Simulation summary

According to r2SCAN meta-GGA, Au₃AlO₄ (space group #65) has a formation energy of -1.01 eV per atom. At the r2SCAN+rVV10 level, SnH₅C₂PO₃ (space group #9) shows a formation energy of -0.95 eV per atom.